Simulation summary

Calculations on YMg2Au4Al [#166] with r2SCAN meta-GGA yield a stiffness matrix element C11 of 167 GPa, a stiffness matrix element C12 of 67.7 GPa, a stiffness matrix element C13 of 77.2 GPa, a stiffness matrix element C33 of 99.6 GPa, a stiffness matrix element C44 of 35.9 GPa and a stiffness matrix element C14 of -12.0 GPa.

Calculations on Na2(HPO3F)2·5H2O [C2/c] with r2SCAN+rVV10 yield a stiffness matrix element C44 of 7.8 GPa, a stiffness matrix element C55 of 10.2 GPa, a stiffness matrix element C66 of 16.2 GPa, a stiffness matrix element C15 of -2.5 GPa, a stiffness matrix element C25 of -2.7 GPa and a stiffness matrix element C35 of -1.5 GPa.

Calculations on Cs2Ni3Se4 [#69] with r2SCAN+rVV10 yield a stiffness matrix element C44 of 8.4 GPa, a stiffness matrix element C55 of 10.2 GPa and a stiffness matrix element C66 of 19.1 GPa.

Calculations on Na2PdSe2 [#36] with r2SCAN meta-GGA yield a stiffness matrix element C11 of 103 GPa, a stiffness matrix element C12 of 22.8 GPa, a stiffness matrix element C13 of 20.5 GPa, a stiffness matrix element C22 of 49.3 GPa, a stiffness matrix element C23 of 26.6 GPa and a stiffness matrix element C33 of 46.7 GPa.

With r2SCAN meta-GGA, we obtain for VMnCoIr [#47] a stiffness matrix element C11 of 316 GPa, a stiffness matrix element C12 of 207 GPa, a stiffness matrix element C13 of 161 GPa, a stiffness matrix element C22 of 384 GPa, a stiffness matrix element C23 of 80.0 GPa and a stiffness matrix element C33 of 377 GPa.

Calculations on Li8ThSe6 [#148] with r2SCAN meta-GGA yield a stiffness matrix element C15 of -2.4 GPa.

Calculations on Y3SbAs2 [#164] with r2SCAN+rVV10 yield a stiffness matrix element C11 of 138 GPa, a stiffness matrix element C12 of 37.8 GPa, a stiffness matrix element C13 of 53.1 GPa, a stiffness matrix element C33 of 129 GPa, a stiffness matrix element C44 of 66.7 GPa and a stiffness matrix element C14 of 19.4 GPa.

With r2SCAN meta-GGA, we obtain for MgGeB2O6 [#15] a stiffness matrix element C11 of 383 GPa, a stiffness matrix element C12 of 154 GPa, a stiffness matrix element C13 of 114 GPa, a stiffness matrix element C22 of 312 GPa, a stiffness matrix element C23 of 119 GPa and a stiffness matrix element C33 of 309 GPa.